Simulation summary

Calculations on hexagonal GdHSe (P-6m2, No. 187) with r2SCAN shifted to the HSE06 gap yield a calculated onset above band gap of 0.55 eV, an onset of direct absorption at 10 per μm of 3.36 eV, a direct absorption at 589 nm of 0.00 per μm and an efficiency of an ideal solar cell 0.5 μm thick by direct absorption of 4.6 %.
With r2SCAN shifted to the HSE06 gap, we obtain for Na3Sc3RuO8 (R-3m) a calculated onset above band gap of 0.15 eV, an onset of direct absorption at 10 per μm of 3.46 eV, a direct absorption at 589 nm of 0.00 per μm and an efficiency of an ideal solar cell 0.5 μm thick by direct absorption of 7.0 %.
Calculations on triclinic Na2PdIrF8 (P-1, No. 2) with r2SCAN shifted to the HSE06 gap yield a calculated onset above band gap of 0.07 eV, an onset of direct absorption at 10 per μm of 3.87 eV, a direct absorption at 589 nm of 0.00 per μm and an efficiency of an ideal solar cell 0.5 μm thick by direct absorption of 10.0 %.
With r2SCAN+rVV10 shifted to the HSE06 gap, we obtain for Tl3AgTe2 (P21/c) a calculated onset above band gap of 0.35 eV, an onset of direct absorption at 10 per μm of 1.61 eV, a direct absorption at 589 nm of 33 per μm and an efficiency of an ideal solar cell 0.5 μm thick by direct absorption of 21.5 %.
With r2SCAN shifted to the HSE06 gap, we obtain for freieslebenite AgPbSbS3 a calculated onset above band gap of 0.27 eV, an onset of direct absorption at 10 per μm of 2.45 eV, a direct absorption at 589 nm of 0.61 per μm and an efficiency of an ideal solar cell 0.5 μm thick by direct absorption of 18.3 %.
With r2SCAN shifted to the HSE06 gap, we obtain for monoclinic SnNb(PO4)2 (C2/m, No. 12) a calculated onset above band gap of 0.12 eV, an onset of direct absorption at 10 per μm of 3.37 eV, a direct absorption at 589 nm of 0.00 per μm and an efficiency of an ideal solar cell 0.5 μm thick by direct absorption of 6.7 %.
With r2SCAN shifted to the HSE06 gap, we obtain for monoclinic Ag3Zn2F8 (C2/m, No. 12) a calculated onset above band gap of 0.05 eV, an onset of direct absorption at 10 per μm of 0.79 eV, a direct absorption at 589 nm of 1.7 per μm and an efficiency of an ideal solar cell 0.5 μm thick by direct absorption of 15.1 %.
Calculations on Na3Zn2RuO6 (C2/m) with r2SCAN shifted to the HSE06 gap yield a calculated onset above band gap of 0.04 eV, an onset of direct absorption at 10 per μm of 2.73 eV, a direct absorption at 589 nm of 0.00 per μm and an efficiency of an ideal solar cell 0.5 μm thick by direct absorption of 11.5 %.